Task: estimate the DFT-r2SCAN result for AuCO$_3$ [R-3c].
Answer: unit cell volume (hexagonal axes) 352.7 Å³ and number of formula units Z 6

Task: estimate the r2SCAN+rVV10 result for AgInSeS [Cc].
Answer: cell volume V (16 atoms) 412.3 Å³

Task: estimate the PET-MAD-S 1.6 (machine-learned potential) result for CuGaI$_4$ [C2].
Answer: volume of the conventional unit cell (Z = 2) 443.9 Å³

Q: What does r2SCAN+D3(BJ) give for Y6S3Te2Se4 [P1]?
A: The unit cell volume (Z = 1) is 432.0 Å³ and the volume per atom is 28.80 Å³.